First-principles data

[r2SCAN+U] CaNiP2O7 [P-1]: bulk modulus = 90 GPa
[r2SCAN+rVV10] NiMnTe4 [P2/m]: bulk modulus = 44 GPa